Within HSE06 with spin–orbit coupling, negative charge carriers (e⁻) in Ag2SnSe2S (space group Cmc21) is found to have a Seebeck coefficient (1e+18 cm⁻³ doping, 600 K) of -318 uV/K, a Seebeck coefficient (1e+19 cm⁻³ doping, 600 K) of -144 uV/K and a Seebeck coefficient (1e+20 cm⁻³ doping, 600 K) of -47 uV/K.
Negative charge carriers (e⁻) in Cs2LiAsO4 (space group Cmc21) was studied in HSE06 with spin–orbit coupling, where its Seebeck coefficient (1e+18 cm⁻³ doping, 600 K) equals -472 uV/K, its Seebeck coefficient (1e+19 cm⁻³ doping, 600 K) equals -278 uV/K and its Seebeck coefficient (1e+20 cm⁻³ doping, 600 K) equals -110 uV/K.
P-type transport in perovskite potassium trifluoromagnesate (space group Pm-3m) was studied in HSE06 with spin–orbit coupling, where its Seebeck coefficient (1e+18 cm⁻³ doping, 600 K) equals 867 uV/K, its Seebeck coefficient (1e+19 cm⁻³ doping, 600 K) equals 669 uV/K, its Seebeck coefficient (1e+20 cm⁻³ doping, 600 K) equals 471 uV/K and its Seebeck coefficient (1e+21 cm⁻³ doping, 600 K) equals 273 uV/K.
P-type transport in As2SeS2 (space group P21/c) was studied in r2SCAN with spin–orbit coupling (remark: The undoped crystal's own electrons and holes change the coefficient by 10 μV/K or more up to 10¹⁸ per cm³ at 900 K, and the second set's often at heavier doping and lower temperature too. Those values hang on the gap, and on giving electrons and holes the same relaxation time. r2SCAN usually makes a gap too narrow. HSE06 gives these bands a gap of 1.80 eV), where its Seebeck coefficient (1e+18 cm⁻³ doping, 600 K) equals 659 uV/K, its Seebeck coefficient (1e+19 cm⁻³ doping, 600 K) equals 462 uV/K, its Seebeck coefficient (1e+20 cm⁻³ doping, 600 K) equals 270 uV/K and its Seebeck coefficient (1e+21 cm⁻³ doping, 600 K) equals 106 uV/K.
P-type transport in Cs2P3 (space group Fmmm) was studied in r2SCAN with spin–orbit coupling (remark: The undoped crystal's own electrons and holes change the coefficient by 10 μV/K or more up to 10¹⁸ per cm³ at 900 K, and the second set's often at heavier doping and lower temperature too. Those values hang on the gap, and on giving electrons and holes the same relaxation time. r2SCAN usually makes a gap too narrow. HSE06 gives these bands a gap of 1.37 eV), where its Seebeck coefficient (1e+18 cm⁻³ doping, 600 K) equals 598 uV/K, its Seebeck coefficient (1e+19 cm⁻³ doping, 600 K) equals 401 uV/K, its Seebeck coefficient (1e+20 cm⁻³ doping, 600 K) equals 215 uV/K and its Seebeck coefficient (1e+21 cm⁻³ doping, 600 K) equals 87 uV/K.
P-type transport in gray tin (elemental tin) was studied in HSE06 with spin–orbit coupling, where its Seebeck coefficient (1e+18 cm⁻³ doping, 600 K) equals -126 uV/K, its Seebeck coefficient (1e+19 cm⁻³ doping, 600 K) equals -36 uV/K and its Seebeck coefficient (1e+20 cm⁻³ doping, 600 K) equals 106 uV/K.
Within r2SCAN with spin–orbit coupling, p-type transport in CdSc2S4 thiospinel is found to have a Seebeck coefficient (1e+18 cm⁻³ doping, 600 K) of 673 uV/K, a Seebeck coefficient (1e+19 cm⁻³ doping, 600 K) of 476 uV/K, a Seebeck coefficient (1e+20 cm⁻³ doping, 600 K) of 283 uV/K and a Seebeck coefficient (1e+21 cm⁻³ doping, 600 K) of 116 uV/K.
Negative charge carriers (e⁻) in lanthanum strontium aluminate (space group I4mm) was studied in HSE06 with spin–orbit coupling, where its Seebeck coefficient (1e+18 cm⁻³ doping, 600 K) equals -518 uV/K, its Seebeck coefficient (1e+19 cm⁻³ doping, 600 K) equals -322 uV/K and its Seebeck coefficient (1e+20 cm⁻³ doping, 600 K) equals -142 uV/K.